## MgZnGeS4 (space group I-4, #82)
r2SCAN results
net moment m per formula unit: 0.00 μ_B

## intermetallic Nb3Fe5Co3Al (space group P3m1, #156)
r2SCAN results
net moment m per formula unit: 13.87 μ_B